Computed values

Within r²SCAN, Mg8Ni4B (space group Fd-3m) is found to have a unit cell volume (104 atoms) of 1669 Å³. Within GAM, Au2Sn3Pb (space group Pn-3m) is found to have a unit cell volume (Z = 2) of 347.2 Å³. Within r²SCAN, LiCaCuSiS4 (space group I-4) is found to have a unit cell volume of 308.5 Å³ and a number of atoms in the cell of 16. Within PBE, In2BP3 (space group P3m1) is found to have a volume of the conventional unit cell of 260.2 Å³ and a number of atoms in the cell of 12. Within vdW-DF-cx, AgCuPdSn (space group Pm) is found to have a volume of the conventional unit cell (Z = 2) of 130.5 Å³. Ca3ZrO5 (space group Pm) was studied in r²SCAN, where its cell volume (72 atoms) equals 973.4 Å³ and its volume per atom equals 13.52 Å³. cubic SrHfO3 (space group Pm-3m) was studied in PBE, where its volume of the conventional unit cell equals 71.79 Å³ and its number of formula units Z equals 1. Within SevenNet-0 (machine-learned potential), full-Heusler TiFe2Ge (space group Fm-3m) is found to have a unit cell volume (16 atoms) of 194.9 Å³ and a volume per atom of 12.18 Å³. Ga2Te5 (space group Cmc21) was studied in rVV10, where its unit-cell volume equals 932.8 Å³ and its number of atoms in the cell equals 28. Ge4STeSe2 (space group Pm) was studied in LDA, where its conventional cell volume equals 178.8 Å³ and its number of atoms in the cell equals 8. Within PBEsol, BaIrTe2 (space group P4/nmm) is found to have a unit cell volume of 232.5 Å³ and a number of atoms in the cell of 8. Within PBE0, BaSr4O5 (space group C2/m) is found to have a unit cell volume of 358.2 Å³ and a number of formula units Z of 2. PdCu2Sn4 (space group C2/m) was studied in r²SCAN, where its volume of the unit cell (Z = 2) equals 279.8 Å³. Within r²SCAN, MgLi2GeSe4 (space group I-42m) is found to have a unit cell volume of 383.6 Å³ and a number of formula units Z of 2. Hf3B4 (space group Immm) was studied in r²SCAN+D3(BJ)-ATM, where its volume of the conventional unit cell (Z = 2) equals 161.2 Å³. Within OFR2, CaTiPt2In (space group I-4m2) is found to have a unit cell volume (10 atoms) of 204.1 Å³.